r2SCAN+rVV10 gives MnAl₂Te₄ (P-42m, no. 111) an average spin moment per Mn atom including induced moments of 5 μB.
r2SCAN+U gives Sm2Co(SO4)2(TeO3)2 (P-1) an average spin moment per Co atom including induced moments of 3 μB.